DFT results

Co3Al (space group Fm-3m); r²SCAN; mass per unit volume 7.50 g/cm^3; cohesive energy E<sub>c</sub> 4.65 eV per atom; N(E<sub>F</sub>) 0.71 per eV per atom
hexagonal CuAlO<sub>2</sub>(11-20)/HfO<sub>2</sub>(011) (Pbca); r2SCAN+rVV10 with HSE06 band edges; valence band offset ΔE<sub>v</sub> (positive if lower in HfO<sub>2</sub>) 1.70 eV; conduction band offset ΔE<sub>c</sub> (positive if lower in HfO<sub>2</sub>) -0.81 eV
B-type O<sub>3</sub>Sc<sub>2</sub>, scandium vacancy (VSc), 4i, frac. coords. 0.19 0 0.14, growth conditions minimizing the defect's E<sub>form</sub>; r2SCAN with HSE06 band edges (remark: further charges may be stable); defect formation energy ΔH<sub>D</sub>,q (q = -3, E<sub>F</sub> = E<sub>V</sub>) 8.86 eV
C<sub>6</sub>Cs<sub>2</sub>FeLiN<sub>6</sub> (space group Fm-3m); r2SCAN+SOC; orbital moment μ<sub>L</sub> of Fe with magnetisation parallel to [1 1 −1] 0.002 μ_B; orbital moment μ<sub>L</sub> of Fe with magnetisation parallel to [1 −1 0] 0.033 μ_B
Cs<sub>4</sub>S<sub>11</sub>Ta<sub>2</sub> (space group Pca2<sub>1</sub>); r2SCAN+rVV10 shifted to the HSE06 gap; calculated excess of the optical onset over the energy gap 0.14 eV; photon energy at which the direct absorption coefficient reaches 10 μm⁻¹ 3.30 eV; direct-transition absorption coefficient α(589 nm) 0.00 per μm; ideal solar cell efficiency η (thickness L = 0.5 μm, direct absorption) 7.3 %
crystalline V<sub>3</sub>AlN<sub>4</sub> electrode on a-HfO<sub>2</sub>; r2SCAN with HSE06 band edges (remark: a learned potential made the glass; doubtful); Schottky barrier to the valence band 3.967 eV
hafnium-silicon-nitrogen-oxygen glass (18.2 at.% Hf, 18.2 at.% Si, 18.2 at.% N and 45.5 at.% O), nitrogen interstitial (N<sub>i</sub>), average over sites; HSE06 (remark: this method missed its lab check in oxides; a learned potential made the glass; only 2 of 6 sites gave a value); vertical charge transition level above the VBM, charge -2 to -1 0.26 eV; vertical transition level (-2 → -1), depth below the conduction band minimum 3.98 eV
CsK5S6 (space group Amm2); PET-OMAD-S (machine-learned potential); heat of formation -1.0 eV per atom
ScB3O6 (space group C2); r²SCAN; mean atoms-in-molecules (AIM) basin volume for Sc 9.3 Å3; mean atoms-in-molecules (AIM) basin volume for B 1.5 Å3; mean atoms-in-molecules (AIM) basin volume for O 16.7 Å3
Hf<sub>2</sub>In<sub>2</sub>P<sub>2</sub>Se<sub>12</sub> (space group P-1); r2SCAN+rVV10; magnetization M 0.0 μ_B/atom
LaNbO<sub>8</sub>Si<sub>2</sub> (space group I-4); SCAN+rVV10 (remark: doubtful); effective mass of electrons 4.23 m_e
MnFeF<sub>5</sub>·2H<sub>2</sub>O (space group Imma); r2SCAN+U; site-resolved magnetic moment (Mn) 4.24 μ_B; site-resolved magnetic moment (Fe) -4.07 μ_B [experimental value: MnFeF5(H2O)2 (phase not stated): ordered moment 4.93 μB (for Mn, 1.5 K, Mn2+, neutron powder diffraction), ordered moment 3.43 μB (for Fe, 1.5 K, Fe3+, neutron powder diffraction)]
Au<sub>7</sub>PdSr<sub>2</sub> (space group P-4m2); r²SCAN; ρλ product along the least favorable axis 27.7 ×10⁻¹⁶ Ω m²
AlCa<sub>3</sub>N<sub>3</sub> (space group P2<sub>1</sub>/c), calcium on the aluminum site (CaAl); r2SCAN with HSE06 band edges (remark: further charges may be stable); transition level ε(0/3+) measured from the VBM 0.42 eV; transition level ε(0/3+) measured down from the CBM 3.22 eV; transition level ε(−/0) measured from the VBM 0.79 eV; transition level ε(−/0) measured down from the CBM 2.85 eV
AgF<sub>6</sub>MgY (space group P4<sub>2</sub>nm); r²SCAN; absolute value of the nuclear quadrupole coupling constant of magnesium 1.85 MHz; frequency of the uppermost Mg NQR line 0.512 MHz
Na<sub>3</sub>SbTe<sub>3</sub> (space group P2<sub>1</sub>3); r2SCAN+rVV10; volume 31 Å³ per atom
CuIn<sub>2</sub>Ni<sub>3</sub>Zr<sub>2</sub> (space group P3m1); r²SCAN; optical dielectric constant (real part, 633 nm) 13; absorptive part ε<sub>2</sub> of the complex permittivity for 633 nm light 16
In<sub>3</sub>RhY<sub>2</sub> (space group Pmm2); r²SCAN; mass per unit volume 7.24 g/cm^3
(20-1)-oriented BiGaIn<sub>2</sub>S<sub>6</sub> surface (space group P2<sub>1</sub>/m), outermost layer S, subsurface BiS, from the bulk band edges; HSE06; surface IP 6.6 eV
C<sub>12</sub>H<sub>16</sub>MgO<sub>8</sub> (space group P2<sub>1</sub>/c); r2SCAN+rVV10; effective mass of electrons 8.70 m_e
PdAuMg (space group I4mm); SevenNet-l3i5 (machine-learned potential) (remark: doubtful: the cell is unstable against strain in DFT); stiffness matrix element C11 85.81 GPa; stiffness matrix element C12 94.61 GPa; stiffness matrix element C13 90.60 GPa; stiffness matrix element C33 137.3 GPa; stiffness matrix element C44 38.26 GPa
CsHoS<sub>4</sub>Si (space group P2<sub>1</sub>2<sub>1</sub>2<sub>1</sub>); r2SCAN+rVV10; mean atoms-in-molecules (AIM) basin volume for Cs 38.0 Å3; mean atoms-in-molecules (AIM) basin volume for Ho 15.3 Å3; mean atoms-in-molecules (AIM) basin volume for Si 5.3 Å3; mean atoms-in-molecules (AIM) basin volume for S 31.1 Å3
Fe<sub>2</sub>P<sub>2</sub>Ti (space group P-3m1); r²SCAN; optical dielectric constant (real part, 633 nm) 2.9; absorptive part ε<sub>2</sub> of the complex permittivity for 633 nm light 18
Cu(111) bonded to β-gallia-type Ga<sub>2</sub>O<sub>3</sub>(010); r2SCAN+rVV10 with HSE06 band edges; Schottky barrier to the conduction band 1.36 eV [experimental value: Cu on Ga2O3 (β): Schottky barrier for electrons 1.32 eV (film, 1.6e+18 carriers per cm³, n-type, sputtered contact on PLD epilayer, ideality factor 1.03, I-V)]
CdCu<sub>2</sub>Se<sub>2</sub>SiTe<sub>2</sub> (space group C2), uniaxially strained by -3% along [001], zero transverse strain; PBEsol; effective mass of electrons 0.07 m_e
F<sub>6</sub>LiMoTl<sub>2</sub> (space group Fm-3m); r2SCAN+U; K<sub>0</sub> 52 GPa
Al<sub>2</sub>AuPd<sub>8</sub> (space group Immm); r²SCAN; total DOS at the Fermi energy calculated with SOC 0.38 per eV per atom
LaNpS<sub>4</sub>Tl<sub>2</sub> (space group P2/m); r2SCAN+rVV10; cohesive energy E<sub>c</sub> 4.88 eV per atom; mass per unit volume 6.76 g/cm^3
Ba<sub>2</sub>NiPt<sub>3</sub>Sb<sub>4</sub> (space group P-4m2); r²SCAN; absolute value of the nuclear quadrupole coupling constant of nickel 3.02 MHz; frequency of the uppermost Ni NQR line 1.51 MHz
LaPtTl (space group P-62m); r²SCAN; number of electrons in occupied 5d states per La atom 2.1; barycentre of the filled part of the La 5d band referenced to the Fermi energy -2.57 eV; number of electrons in occupied 4f states per La atom 0.2; barycentre of the filled part of the La 4f band referenced to the Fermi energy -1.88 eV; number of electrons in occupied 5d states per Pt atom 9.0; barycentre of the filled part of the Pt 5d band referenced to the Fermi energy -3.14 eV
Cr8Tc (space group R-3); r²SCAN; K<sub>0</sub> 134 GPa
RhCu3 (space group Cmmm); r²SCAN; Rh-4d N(E<sub>F</sub>) per eV per Rh atom 1.44; Cu-3d N(E<sub>F</sub>) per eV per Cu atom 0.21